DFT results

compound, space group, case, functional, remark, surface energy γ [J/m^2]
orthorhombic Ca4AuSnN2, Amm2, "(010) face, d_slab = 5.2 Å", r²SCAN+SOC, doubtful: it includes the strain energy of another functional's geometry, 1.17